Computed values

Task: estimate the r2SCAN meta-GGA result for hexagonal Sr3CoN3 (space group P63/m).
Answer: Co–N nearest-neighbor distance 1.82 Å and Sr–N nearest-neighbor distance 2.57 Å

Q: What does r2SCAN meta-GGA give for trigonal CePuPt2As2 (space group P-3m1)?
A: The Pt–As nearest-neighbor distance is 2.50 Å, the Pu–As nearest-neighbor distance is 3.15 Å and the Ce–Pt nearest-neighbor distance is 3.19 Å.

Task: estimate the r2SCAN meta-GGA result for orthorhombic Ba4PtCu3 (space group Pmm2).
Answer: nearest-neighbour spacing d(Cu–Cu) 2.53 Å, Pt–Cu nearest-neighbor distance 2.63 Å, Ba–Cu nearest-neighbor distance 3.22 Å and Ba–Pt nearest-neighbor distance 3.27 Å

Q: What does r2SCAN+rVV10 give for CdTe (space group P63/m)?
A: The Cd–Te nearest-neighbor distance is 2.78 Å.

Q: What does r2SCAN meta-GGA give for orthorhombic V6CrGa (space group Amm2)?
A: The nearest-neighbour spacing d(V–V) is 2.49 Å, the V–Cr nearest-neighbor distance is 2.54 Å and the V–Ga nearest-neighbor distance is 2.60 Å.

Task: estimate the r2SCAN meta-GGA result for Ba5Ag4Zn (space group P4/mmm).
Answer: Ba–Zn nearest-neighbor distance 3.52 Å and Ba–Ag nearest-neighbor distance 3.53 Å

Q: What does r2SCAN+rVV10 give for triclinic C36H26N8 (space group P-1)?
A: The C–H nearest-neighbor distance is 1.08 Å, the C–N nearest-neighbor distance is 1.32 Å and the nearest-neighbour spacing d(C–C) is 1.38 Å.

Task: estimate the r2SCAN meta-GGA result for CsRb3Cd2Ge2 (space group Pm).
Answer: Cd–Ge nearest-neighbor distance 2.60 Å, Rb–Ge nearest-neighbor distance 3.73 Å, Cs–Rb nearest-neighbor distance 3.78 Å and nearest-neighbour spacing d(Rb–Rb) 3.79 Å

Q: What does r2SCAN meta-GGA give for orthorhombic TlZnRhF6 (space group Imma)?
A: The Zn–F nearest-neighbor distance is 1.95 Å, the Rh–F nearest-neighbor distance is 1.97 Å and the Tl–F nearest-neighbor distance is 2.70 Å.

Q: What does r2SCAN meta-GGA give for monoclinic V3RuIr6 (space group P21/m)?
A: The V–Ir nearest-neighbor distance is 2.61 Å, the V–Ru nearest-neighbor distance is 2.64 Å and the nearest-neighbour spacing d(Ir–Ir) is 2.66 Å.

Q: What does r2SCAN+rVV10 give for rhombohedral K3Ce3MgSe8 (space group R-3m)?
A: The Mg–Se nearest-neighbor distance is 2.82 Å, the Ce–Se nearest-neighbor distance is 2.87 Å and the K–Se nearest-neighbor distance is 3.26 Å.

Q: What does r2SCAN+rVV10 give for orthorhombic TlGeI3 (space group Pnma)?
A: The Ge–I nearest-neighbor distance is 2.84 Å and the Tl–I nearest-neighbor distance is 3.57 Å.